DFT results

* hetaerolite (zinc manganese oxide): LAK site-resolved spin magnetic moment of Mn 3.31 μB
* mullite-type BiMn2O5: AM05 site-resolved spin magnetic moment of Mn 2.91 μB